{"compound": "trigonal Ni9N", "space_group": "P321, #150", "method": "r²SCAN", "unit cell volume [Å³]": 408.0, "number of formula units Z": 4}
{"compound": "tetragonal ZrSiI", "space_group": "P4/nmm, #129", "method": "r²SCAN+rVV10", "unit cell volume (Z = 2) [Å³]": 142.7, "volume per atom [Å³]": 23.78}
{"compound": "Mn4FeAl3", "space_group": "I4/mmm", "method": "r²SCAN", "unit cell volume [Å³]": 210.2, "number of atoms in the cell": 16}
{"compound": "tetragonal yttrium oxide chloride", "space_group": "P4/nmm, #129", "method": "LDA", "unit cell volume (6 atoms) [Å³]": 95.00}
{"compound": "orthorhombic NaAg2CuCl5", "space_group": "Cmc21, #36", "method": "r²SCAN+U+rVV10", "unit cell volume (36 atoms) [Å³]": 839.5}
{"compound": "rhombohedral bismuth trisulfide", "space_group": "R-3c, #167", "method": "SCAN+rVV10", "unit cell volume (hexagonal axes, 30 atoms) [Å³]": 821.5}
{"compound": "tetragonal InGaPSb", "space_group": "P-4m2, #115", "method": "PBE0", "unit cell volume [Å³]": 216.2, "number of formula units Z": 2}
{"compound": "orthorhombic Pb4S3Se", "space_group": "Amm2, #38", "method": "rev-vdW-DF2", "unit cell volume [Å³]": 427.1, "number of formula units Z": 2}
{"compound": "monoclinic Al2C3", "space_group": "C2/m, #12", "method": "PBEsol", "remark": "doubtful: it relaxed to a cell whose proportions differ from the given one's by over 8%", "unit cell volume [Å³]": 91.50, "number of formula units Z": 2}
{"compound": "C16 Zr2Ni", "space_group": "I4/mcm, #140", "method": "PBE", "unit cell volume (Z = 4) [Å³]": 221.4, "volume per atom [Å³]": 18.45}
{"compound": "rock-salt cadmium(II) selenide", "method": "PBEsol", "unit cell volume [Å³]": 179.0, "number of formula units Z": 4, "volume per atom [Å³]": 22.37}
{"compound": "tetragonal Li2BaSiS4", "space_group": "I-42m, #121", "method": "PBEsol", "unit cell volume [Å³]": 340.0, "number of atoms in the cell": 16}
{"compound": "orthorhombic Fe3PtNi2", "space_group": "Cmmm, #65", "method": "MACE-MPA-0 (machine-learned potential)", "unit cell volume (Z = 2) [Å³]": 148.1}
{"compound": "orthorhombic Sn3GeTe4", "space_group": "Pmmm, #47", "method": "GAM", "unit cell volume [Å³]": 278.2, "number of formula units Z": 1, "volume per atom [Å³]": 34.77}
{"compound": "tetragonal HgBeTe2", "space_group": "P42/m, #84", "method": "r²SCAN+rVV10", "unit cell volume [Å³]": 258.1, "number of atoms in the cell": 8}
{"compound": "tetragonal cobalt monoxide", "space_group": "P42/mmc, #131", "method": "SevenNet-0 (machine-learned potential)", "unit cell volume [Å³]": 47.71, "number of atoms in the cell": 4}
{"compound": "hexagonal Rb2Pt", "space_group": "P63/mmc, #194", "method": "r²SCAN+rVV10", "unit cell volume (6 atoms) [Å³]": 193.5}
{"compound": "tetragonal Ba2SrCr2O6", "space_group": "I4/mmm, #139", "method": "r²SCAN+U", "unit cell volume [Å³]": 324.1, "number of formula units Z": 2}
{"compound": "orthorhombic ZrMoMn", "space_group": "Cmcm, #63", "method": "r²SCAN", "unit cell volume (24 atoms) [Å³]": 408.7}
{"compound": "monoclinic MnTcO4", "space_group": "P2/c, #13", "method": "r²SCAN", "unit cell volume [Å³]": 119.3, "number of atoms in the cell": 12}
{"compound": "zinc-blende Si0.5Ge0.5", "method": "PBEsol", "unit cell volume (8 atoms) [Å³]": 169.8, "volume per atom [Å³]": 21.22}
{"compound": "trigonal ScGe2SbTe5", "space_group": "P3m1, #156", "method": "rev-vdW-DF2", "unit cell volume [Å³]": 262.6, "number of atoms in the cell": 9, "volume per atom [Å³]": 29.18}
{"compound": "Ti5Au7", "space_group": "C2/m", "method": "PBEsol", "unit cell volume (24 atoms) [Å³]": 389.5, "volume per atom [Å³]": 16.23}
{"compound": "orthorhombic ordered In0.875Al0.125P", "space_group": "Amm2, #38", "method": "PBEsol", "unit cell volume [Å³]": 790.1, "number of atoms in the cell": 32, "volume per atom [Å³]": 24.69}